Simulation summary

PBEsol+DMFT gives Co1 In1 Ir1 Sc1 [F-43m, cubic] a Sommerfeld coefficient γ of 4.464 mJ/(mol K²). r2SCAN predicts that bcc vanadium (V) has a Cp at 300 K of 24.8 J/(mol K), a specific heat capacity at 300 K of 0.486 J/g·K and a C$_{el}$ of 1.2 J/(mol K). As measured, V (Im-3m) has a heat capacity of 25.4 J/(mol K). PBEsol+DMFT gives Al2 Fe5 Mn1 Nb4 [Amm2, orthorhombic] a Sommerfeld coefficient γ of 183.2 mJ/(mol K²). PBEsol+DMFT predicts that NbMo2O6 [P42/mnm] (-3% biaxial strain in the (100) plane) has a Sommerfeld coefficient γ of 8.613 mJ/(mol K²). harmonic phonons in HSE06 (as a correction to r²SCAN's) predicts that chalcopyrite NaPN$_2$ has an upper-to-lower edge frequency ratio of the lowest phonon band gap (HSE06, 1 if no gap) of 1.21, a ZPE (HSE06) of 96.6 meV/atom, a HSE06 vibrational entropy S$_{vib}$ at 298 K of 56.0 J/(mol K) and a harmonic vibrational specific heat C$_v$ at T = 298 K calculated with HSE06 of 62.4 J/(mol K). r2SCAN gives montebrasite (LiAl(PO$_4$)(OH)) a constant-volume heat capacity at 50 K of 7.2 J/(mol K), a constant-volume heat capacity at 100 K of 35.1 J/(mol K), a constant-volume heat capacity at 200 K of 93.6 J/(mol K), a constant-volume heat capacity at 298 K of 131.4 J/(mol K), a constant-volume heat capacity at 600 K of 183.6 J/(mol K) and a constant-volume heat capacity at 1000 K of 204.3 J/(mol K). PBEsol+DMFT predicts that Al3 Ru1 [Pm-3n, cubic] has a Sommerfeld coefficient γ of 3.572 mJ/(mol K²). r2SCAN predicts that LaHfSbO6 [P-31c] has a vib. entropy (50 K) of 17.1 J/(mol K), a vib. entropy (100 K) of 54.0 J/(mol K), a vib. entropy (200 K) of 126.9 J/(mol K), a vib. entropy (298 K) of 189.0 J/(mol K), a vib. entropy (600 K) of 324.9 J/(mol K) and a vib. entropy (1000 K) of 433.8 J/(mol K). r²SCAN+U gives double perovskite Ca$_2$CrSbO$_6$ a constant-volume heat capacity at 50 K of 18 J/(mol K), a constant-volume heat capacity at 100 K of 70 J/(mol K), a constant-volume heat capacity at 200 K of 150 J/(mol K), a constant-volume heat capacity at 298 K of 191 J/(mol K), a constant-volume heat capacity at 600 K of 231 J/(mol K) and a constant-volume heat capacity at 1000 K of 243 J/(mol K). PBEsol+DMFT predicts that TiNb3Co8Al4 [Pm-3m] has a Sommerfeld coefficient γ of 100.14 mJ/(mol K²). r²SCAN+rVV10 gives Mn1 Np2 Rb3 Te6 [C2/m, monoclinic] a convex hull distance ΔE$_{hull}$ of 59 meV/atom, an E$_{coh}$ of 3.75 eV atom⁻¹, a DOS at the Fermi level of 0.23 per eV per atom, an unenhanced Sommerfeld coefficient γ of 6.4 mJ/(mol K²), a ρ of 5.86 g/cm^3 and a formation enthalpy with spin-orbit coupling of -1.159 eV atom⁻¹. r2SCAN gives Au1 Ru2 Zr3 [P4/mmm, tetragonal] a convex hull distance ΔE$_{hull}$ of 51 meV/atom, an E$_{coh}$ of 6.14 eV atom⁻¹, a DOS at the Fermi level of 0.60 per eV per atom, an unenhanced Sommerfeld coefficient γ of 8.46 mJ/(mol K²), a ρ of 10.22 g/cm^3 and a formation enthalpy with spin-orbit coupling of -0.640 eV atom⁻¹. r2SCAN gives Mg1 Ru1 Sn1 [I4mm, tetragonal] a convex hull distance ΔE$_{hull}$ of 18 meV/atom, an E$_{coh}$ of 3.95 eV atom⁻¹, a DOS at the Fermi level of 0.09 per eV per atom, an unenhanced Sommerfeld coefficient γ of 0.66 mJ/(mol K²), a ρ of 7.90 g/cm^3 and a formation enthalpy with spin-orbit coupling of -0.196 eV atom⁻¹. r2SCAN predicts that Mn1 Ni3 S4 [P-43m, cubic] has a vib. entropy (50 K) of 17.6 J/(mol K), a vib. entropy (100 K) of 58.4 J/(mol K), a vib. entropy (200 K) of 142.4 J/(mol K), a vib. entropy (298 K) of 208.0 J/(mol K), a vib. entropy (600 K) of 337.6 J/(mol K) and a vib. entropy (1000 K) of 437.6 J/(mol K). PBEsol+DMFT predicts that the (001) surface of Ni4AgS8 [F-43m] (9.6 Å film) has a Sommerfeld coefficient γ of 19.29 mJ/(mol K²). PBEsol+DMFT gives Al4 Pt3 Ru1 [P4/mmm, tetragonal] a Sommerfeld coefficient γ of 5.400 mJ/(mol K²). r²SCAN, harmonic gives Al23 B48 Lu1 [R-3m, rhombohedral] (element: Lu) an upper-to-lower edge frequency ratio of the lowest phonon band gap (r2SCAN, 1 if no gap) of 1, a zero-point energy (r2SCAN) of 93.6 meV/atom, an entropy of lattice vibrations at 298 K at the r2SCAN level of 893 J/(mol K), a lutetium phonon band centre ω$_{av}$ (r2SCAN) of 157 cm-1, a Lu-sublattice mean force constant at the r2SCAN level of 332 N/m and a square root of the one-axis MSD of lutetium atoms at 0 K calculated with the r²SCAN functional of 0.0271 Å. r2SCAN gives Fe4 Ge2 Y1 [P4$_2$/mnm, tetragonal] a convex hull distance ΔE$_{hull}$ of 69 meV/atom, an E$_{coh}$ of 4.64 eV atom⁻¹, a DOS at the Fermi level of 0.51 per eV per atom, an unenhanced Sommerfeld coefficient γ of 8.33 mJ/(mol K²) and a ρ of 7.14 g/cm^3. PBEsol gives SnHgS2 [R3m] a S(298.15 K) of 174.60 J/(mol K). r2SCAN predicts that As1 Ca4 O1 P1 [I4mm, tetragonal] has a constant-volume heat capacity at 50 K of 42.0 J/(mol K), a constant-volume heat capacity at 100 K of 98.7 J/(mol K), a constant-volume heat capacity at 200 K of 144.2 J/(mol K), a constant-volume heat capacity at 298 K of 158.9 J/(mol K), a constant-volume heat capacity at 600 K of 170.1 J/(mol K) and a constant-volume heat capacity at 1000 K of 172.9 J/(mol K). r2SCAN gives MgGa2 [P6/mmm] a convex hull distance ΔE$_{hull}$ of 62 meV/atom, an E$_{coh}$ of 2.55 eV atom⁻¹, a DOS at the Fermi level of 0.31 per eV per atom, an unenhanced Sommerfeld coefficient γ of 2.16 mJ/(mol K²) and a ρ of 5.02 g/cm^3. PET-OMAD-S (machine-learned potential) gives Al1 As2 In3 P2 [Fmm2, orthorhombic] a wavenumber of the lowest-lying optical phonon at the Brillouin zone centre (negative if imaginary) of 60.64 cm-1, a mean coefficient of linear thermal expansion at T = 300 K of 4.109 10⁻⁶/K, a mean Gruneisen parameter ⟨γ⟩ (300 K) of 0.515, an isobaric heat capacity at 300 K of 182.96 J/(mol K) and a S(298.15 K) of 266.56 J/(mol K). PBEsol+DMFT predicts that Se3 Ti2 [R-3c, rhombohedral] (+0.5% (0001) biaxial strain) has a Sommerfeld coefficient γ of 16.235 mJ/(mol K²). r2SCAN gives YIrC [P42/mmc] a convex hull distance ΔE$_{hull}$ of 21 meV/atom, an E$_{coh}$ of 6.91 eV atom⁻¹, a DOS at the Fermi level of 0.39 per eV per atom, an unenhanced Sommerfeld coefficient γ of 2.73 mJ/(mol K²), a ρ of 9.81 g/cm^3 and a formation enthalpy with spin-orbit coupling of -0.620 eV atom⁻¹. r2SCAN predicts that Ge1 In4 S4 [Pa-3, cubic] has a constant-volume heat capacity at 50 K of 72.0 J/(mol K), a constant-volume heat capacity at 100 K of 134.1 J/(mol K), a constant-volume heat capacity at 200 K of 190.8 J/(mol K), a constant-volume heat capacity at 298 K of 207.9 J/(mol K), a constant-volume heat capacity at 600 K of 220.5 J/(mol K) and a constant-volume heat capacity at 1000 K of 223.2 J/(mol K). r2SCAN gives Al2Ge2O7 [C2/c] a vib. entropy (50 K) of 8 J/(mol K), a vib. entropy (100 K) of 35 J/(mol K), a vib. entropy (200 K) of 103 J/(mol K), a vib. entropy (298 K) of 167 J/(mol K), a vib. entropy (600 K) of 318 J/(mol K) and a vib. entropy (1000 K) of 448 J/(mol K). PBEsol gives Hg1 Rb2 Sn1 Te4 [I-42m, tetragonal] a S(298.15 K) of 416.16 J/(mol K). r²SCAN+rVV10, quasi-harmonic to first order, at constant pressure, with the electrons' part, if any gives Be1 S4 Zn3 [I-42m, tetragonal] a C$_p$(300 K) from r2SCAN of 172.8 J/(mol K). PBEsol+DMFT gives Ni3P [P6322] a Sommerfeld coefficient γ of 4.856 mJ/(mol K²). Measurements on Ni3P (I-4) find a Sommerfeld coefficient of 5.76 mJ/(mol K²) (single crystal). PBEsol+DMFT predicts that F1 P1 Ru1 Sr1(100) [P4/nmm, tetragonal] (8.0 Å thick film) has a Sommerfeld coefficient γ of 5.004 mJ/(mol K²). r2SCAN gives LaYIrGa [Amm2] a convex hull distance ΔE$_{hull}$ of 76 meV/atom, an E$_{coh}$ of 5.25 eV atom⁻¹, a DOS at the Fermi level of 0.75 per eV per atom, an unenhanced Sommerfeld coefficient γ of 7.08 mJ/(mol K²), a ρ of 8.39 g/cm^3 and a formation enthalpy with spin-orbit coupling of -0.735 eV atom⁻¹. r²SCAN+rVV10 predicts that Ba3 Bi1 Cl3 O3 [Pnma, orthorhombic] has a constant-volume heat capacity at 50 K of 89 J/(mol K), a constant-volume heat capacity at 100 K of 157 J/(mol K), a constant-volume heat capacity at 200 K of 208 J/(mol K), a constant-volume heat capacity at 298 K of 227 J/(mol K), a constant-volume heat capacity at 600 K of 243 J/(mol K) and a constant-volume heat capacity at 1000 K of 247 J/(mol K).